First-principles data

cubic MoC (space group Fm-3m) / PW91 / volume of the conventional unit cell (Z = 4): 83.29 Å³
Cu4Cd3WS8 (space group I-4m2) / r2SCAN / conventional cell volume (Z = 2): 714.6 Å³
Zn2TiO4 (space group C2/m) / PBEsol / unit cell volume (14 atoms): 155.5 Å³ / volume per atom: 11.11 Å³
Sm3BiO7 (space group Cmcm) / r2SCAN / unit cell volume: 645.5 Å³ / number of atoms in the cell: 44
Sr8Cu8BrF31 (space group Cm) / r2SCAN+U / volume of the conventional unit cell (Z = 2): 1387 Å³
Li2CdSb (space group Fm-3m) / r2SCAN+rVV10 / volume of the conventional unit cell: 304.6 Å³ / number of formula units Z: 4
TaIr (space group P4/nmm) / SCAN+rVV10 / unit cell volume (4 atoms): 63.89 Å³ / volume per atom: 15.97 Å³
CeSc2In3 (space group P4/mmm) / PBEsol+U / unit cell volume: 136.5 Å³ / number of formula units Z: 1
Hf3Ru2RhSn3 (space group P-62m) / r2SCAN / cell volume (9 atoms): 165.8 Å³ / volume per atom: 18.42 Å³
MnTiBr5 (space group P2/c) / r2SCAN+U+rVV10 / unit-cell volume (28 atoms): 783.2 Å³ / volume per atom: 27.97 Å³
EuCdGeSe4 (space group Ama2) / PBE / cell volume V: 784.3 Å³ / number of atoms in the cell: 28
AuSc3O6 (space group P-1) / HSE06 / cell volume V (Z = 1): 114.1 Å³ / volume per atom: 11.41 Å³